When monoclinic OsSeS in P21/c is calculated with DFT-r2SCAN, the electric field gradient (EFG) Vzz at selenium nuclei is 25.2 ×10²¹ V/m², the electric field gradient asymmetry η at the selenium nucleus is 0.25, the electric field gradient (EFG) Vzz at sulfur nuclei is 10.3 ×10²¹ V/m², the electric field gradient asymmetry η at the sulfur nucleus is 0.24, the magnitude of e²qQ/h at the S site is 17.3 MHz and the position of the highest-frequency peak in the sulfur NQR spectrum is 8.71 MHz.